DFT results

formula	space group	method	result
Au₂SnO₃	P2₁2₁2₁, #19	DFT-r2SCAN	conventional cell volume (Z = 4) 376.3 Å³; volume per atom 15.68 Å³
TmRu2Ge2	I4/mmm	DFT-r2SCAN	conventional cell volume (Z = 2) 173.2 Å³
Al₄NP₂As	Pmm2, #25	PET-OMAD-S (machine-learned potential)	conventional cell volume (Z = 1) 142.8 Å³
In36TcTe18Se17	P3m1	DFT-r2SCAN	conventional cell volume (Z = 1) 2381 Å³; volume per atom 33.07 Å³
KInTe₂	I4/mcm, #140	DFT-PBEsol	conventional cell volume (Z = 4) 532.9 Å³
Co₃NiCu	R3m, #160	DFT-PBEsol	conventional cell volume (hexagonal axes) 158.5 Å³; number of formula units Z 3; volume per atom 10.56 Å³
Cd₂HgF₆	Immm, #71	DFT-PBEsol	conventional cell volume 242.5 Å³; number of atoms in the cell 18; volume per atom 13.47 Å³
Hf2Mn2N	Cmmm	PET-OMat-S (machine-learned potential)	conventional cell volume (Z = 2) 139.2 Å³; volume per atom 13.92 Å³
La₂NiZnS₆	R3̄, #148	DFT-PBE	conventional cell volume (hexagonal axes) 600.8 Å³; number of formula units Z 3
Y2PdZn	P21/m	DFT-r2SCAN	conventional cell volume 182.5 Å³; number of formula units Z 2
KSnSe3	P-1	r²SCAN+rVV10	conventional cell volume (Z = 2) 305.5 Å³
Sr2CdZnO2S2	P3m1	DFT-r2SCAN	conventional cell volume 163.0 Å³; number of formula units Z 1; volume per atom 20.38 Å³
Na₃Sc₂TiS₆	C2/m, #12	DFT-r2SCAN	conventional cell volume (24 atoms) 471.6 Å³
PbGe₅	Imm2, #44	SevenNet-0 (machine-learned potential)	conventional cell volume 327.4 Å³; number of formula units Z 2
Sc₆As₂PSe₃	C2/m, #12	DFT-PBEsol	conventional cell volume (24 atoms) 464.8 Å³; volume per atom 19.37 Å³
K₂SnF₆ (potassium hexafluorostannate)	P3̄m1, #164	DFT-PBE	conventional cell volume (9 atoms) 149.2 Å³; volume per atom 16.57 Å³
NpSi3	P4/mmm	MACE-MPA-0 (machine-learned potential)	conventional cell volume 64.85 Å³; number of atoms in the cell 4; volume per atom 16.21 Å³
Al2AsP	Pmc21	SevenNet-l3i5 (machine-learned potential)	conventional cell volume (8 atoms) 176.3 Å³; volume per atom 22.03 Å³
CaP₂	P2₁/m, #11	vdW-DF2	conventional cell volume 132.1 Å³; number of formula units Z 2
stishovite (SiO2)	P42/mnm	DFT-r2SCAN	conventional cell volume (Z = 2) 46.74 Å³
ZrSb	P2₁3, #198	PET-MAD-S 1.6 (machine-learned potential)	conventional cell volume 184.3 Å³; number of atoms in the cell 8
CaMgGa₂	P4/mmm, #123	DFT-r2SCAN	conventional cell volume (Z = 1) 84.12 Å³
SnSiC2	R3m	DFT-PBE	conventional cell volume (hexagonal axes) 160.3 Å³; number of formula units Z 3; volume per atom 13.36 Å³
CuHg₂AlSe₂S₂	Fmm2, #42	TM	conventional cell volume (Z = 4) 744.2 Å³
Sc3H2FBr3I3	Cm	vdW-DF2	conventional cell volume (Z = 2) 583.2 Å³; volume per atom 24.30 Å³
Nb₈Mo₇AsO₃₂	Fmm2, #42	r²SCAN+U	conventional cell volume 2325 Å³; number of formula units Z 4
rhombohedral bismuth ferrite	R3c, #161	DFT-PBEsol	conventional cell volume (hexagonal axes) 363.3 Å³; number of formula units Z 6
CsKH₂Br₄	I422, #97	DFT (LDA)	conventional cell volume 450.2 Å³; number of atoms in the cell 16
Ba₃WO₆ (tribarium tungstate)	R3̄, #148	DFT-PBEsol	conventional cell volume (hexagonal axes) 1083 Å³; number of atoms in the cell 60
HfRhPtIn	I4̄m2, #119	MACE-MPA-0 (machine-learned potential)	conventional cell volume (Z = 2) 138.7 Å³
MgIrRhAl	F4̄3m, #216	SOGGA	conventional cell volume 218.9 Å³; number of formula units Z 4
LaGaSi	C2/m, #12	DFT-PBEsol	conventional cell volume (12 atoms) 256.2 Å³